First-principles data

Formula	Space group	Functional	Remark	Result
Sc4SnO8	C2/m	rigid-ion Morse (force field)	doubtful: it relaxed to a cell whose proportions differ from the given one's by over 8%	lowest optical phonon at the zone centre (negative if imaginary) 110.0 cm⁻¹
orthorhombic InB3O6	Pca2_1	r2SCAN	-	bulk modulus 146 GPa
monoclinic Sn2SbO6	P2_1/c	r2SCAN+rVV10	-	volume 12.3 Å³/atom
RuNi7	Fm-3m	r2SCAN	-	lattice constant a 7.084 Å